Calculated properties

* orthorhombic dinickel germanide (Ni2Ge) (space group Pnma), (100) slab: r2SCAN (remark: on (100), C next to Ni, O to Ge and Ni) CO2 dissociation barrier relative to the adsorbed molecule at the r2SCAN level 1.18 eV, r2SCAN activation energy for CO2 dissociation from the gas phase 0.831 eV, dissociative chemisorption energy of CO2 with fragments on neighbouring sites at the r²SCAN level -0.48 eV, r2SCAN TS energy for CO2 dissociation relative to the gas-phase molecule and clean surface 0.83 eV